tetragonal LaZr$_{4}$N$_{4}$ (I4/m, no. 87) was studied in r²SCAN, where its unit cell volume (Z = 2) equals 264.4 Å³ and its volume per atom equals 14.69 Å³. Within r²SCAN+U, Rb4CuHg3F12 (I4/mmm) is found to have a unit cell volume of 705.6 Å³ and a number of atoms in the cell of 40. Within PBE+U, Ni4Pb2O9F2 (C2/m) is found to have a volume of the unit cell (Z = 2) of 402.2 Å³. triclinic lanthanum diarsenide (LaAs$_{2}$) (P1, no. 1) was studied in r²SCAN+rVV10, where its volume of the unit cell equals 603.8 Å³ and its number of atoms in the cell equals 24. Within r²SCAN+U, monoclinic BaCaTiF$_{7}$ (P2$_{1}$/c, no. 14) is found to have a volume of the conventional unit cell of 580.8 Å³ and a number of atoms in the cell of 40. Ti2Si (I4/mcm) was studied in r²SCAN, where its unit cell volume equals 185.0 Å³ and its number of formula units Z equals 4. monoclinic YBiCoS$_{5}$ (P2$_{1}$, no. 4) was studied in r²SCAN+rVV10, where its unit cell volume (32 atoms) equals 645.1 Å³. Within PBE+D3(BJ), trigonal NbWS$_{2}$Se$_{2}$ (P3m1, no. 156) is found to have a volume of the conventional unit cell (6 atoms) of 115.1 Å³ and a volume per atom of 19.18 Å³. trigonal Co$_{2}$Ni$_{6}$Cu$_{2}$H$_{5}$ (P$\bar{3}$m1, no. 164) was studied in r²SCAN, where its cell volume (Z = 1) equals 118.0 Å³. Within PBEsol, monoclinic GaAlSb$_{2}$ (Cm, no. 8) (remark: doubtful: the cells may differ in a second way, such as a distortion that only some of them made, so their differences needn't come from the stated change) is found to have a volume of the unit cell of 180.0 Å³, a number of formula units Z of 2 and a volume per atom of 22.50 Å³. Within PBEsol, rhombohedral PbHg$_{2}$ZnTe$_{4}$ (R3m, no. 160) is found to have a unit-cell volume (hexagonal axes, 24 atoms) of 657.3 Å³ and a volume per atom of 27.39 Å³. Within r²SCAN, tetragonal BaSrZr$_{2}$O$_{6}$ (P4/mmm, no. 123) is found to have a cell volume of 145.6 Å³, a number of formula units Z of 1 and a volume per atom of 14.56 Å³. Within r²SCAN, tetragonal AuO (P4$_{2}$/mmc, no. 131) is found to have a unit cell volume (Z = 2) of 60.44 Å³. orthorhombic tungsten difluoride dioxide (WO$_{2}$F$_{2}$) (Fmm2, no. 42) was studied in r²SCAN, where its cell volume equals 261.4 Å³ and its number of formula units Z equals 4. hexagonal V$_{5}$Ge$_{3}$B (P6$_{3}$/mcm, no. 193) was studied in PBE, where its cell volume V equals 230.9 Å³, its number of atoms in the cell equals 18 and its volume per atom equals 12.83 Å³. rhombohedral BiIrS$_{3}$ (R$\bar{3}$, no. 148) was studied in rev-vdW-DF2, where its conventional cell volume (hexagonal axes, 30 atoms) equals 660.9 Å³.